formula; space group; method; cell volume V [Å³]; number of atoms in the cell
tetragonal thallium scandium bismuth sulfide (Tl2Sc2Bi2S); I4/mmm, tetragonal; rVV10; 427.1; 14